Calculated properties

| crystal | symmetry | method | result |
|---|---|---|---|
| S4SiSr2 | Pnma | r²SCAN+SOC | magnitude of the valence-band spin splitting 0.00 meV; valence-band linear Rashba/Dresselhaus spin-splitting coefficient 0.00 eV Å; conduction-band spin splitting 0.00 meV; conduction-band spin-splitting constant α 0.00 eV Å |
| PtSbAs | P213 | r²SCAN+SOC | magnitude of the valence-band spin splitting 81 meV; conduction-band spin splitting 6 meV |
| Ba2HfSe4 | I4/mmm | r²SCAN+SOC | magnitude of the valence-band spin splitting 0.00 meV; valence-band linear Rashba/Dresselhaus spin-splitting coefficient 0.00 eV Å; conduction-band spin splitting 0.00 meV; conduction-band spin-splitting constant α 0.00 eV Å |
| AgF3Hg | R3c | r²SCAN+SOC | magnitude of the valence-band spin splitting 0.00 meV; conduction-band spin splitting 0.00 meV; conduction-band spin-splitting constant α 0.06 eV Å |
| ClF2HgRb | P4/mmm | r²SCAN+SOC | magnitude of the valence-band spin splitting 0.00 meV; valence-band linear Rashba/Dresselhaus spin-splitting coefficient 0.00 eV Å; conduction-band spin splitting 0.00 meV; conduction-band spin-splitting constant α 0.00 eV Å |
| C12H12Ag2N8Zn | P-42_1c | r²SCAN+SOC | magnitude of the valence-band spin splitting 0.00 meV; conduction-band spin splitting 0.00 meV |
| Ba2S6TaY | Fm-3m | r²SCAN+SOC | magnitude of the valence-band spin splitting 0.00 meV; valence-band linear Rashba/Dresselhaus spin-splitting coefficient 0.00 eV Å; CB split-off energy 0.21 eV; conduction-band spin splitting 0.00 meV; conduction-band spin-splitting constant α 0.00 eV Å |
| Ag2K3NaP2 | Pm | r²SCAN+SOC | magnitude of the valence-band spin splitting 0.00 meV; conduction-band spin splitting 0.00 meV; conduction-band spin-splitting constant α 0.17 eV Å |
| AuK2Sb | Cmcm | r²SCAN+SOC | magnitude of the valence-band spin splitting 0.00 meV; valence-band linear Rashba/Dresselhaus spin-splitting coefficient 0.00 eV Å; conduction-band spin splitting 0.00 meV; conduction-band spin-splitting constant α 0.00 eV Å |
| AuIn3O6 | P-1 | r²SCAN+SOC | magnitude of the valence-band spin splitting 0.00 meV; valence-band linear Rashba/Dresselhaus spin-splitting coefficient 0.00 eV Å; conduction-band spin splitting 0.00 meV; conduction-band spin-splitting constant α 0.00 eV Å |
| C9H5ClN2O2 | P-1 | r²SCAN+SOC | magnitude of the valence-band spin splitting 0.00 meV; valence-band linear Rashba/Dresselhaus spin-splitting coefficient 0.00 eV Å; conduction-band spin splitting 0.00 meV; conduction-band spin-splitting constant α 0.00 eV Å |
| Ag5Se4Y | Immm | r²SCAN+SOC | magnitude of the valence-band spin splitting 0.00 meV; valence-band linear Rashba/Dresselhaus spin-splitting coefficient 0.00 eV Å; conduction-band spin splitting 0.00 meV; conduction-band spin-splitting constant α 0.00 eV Å |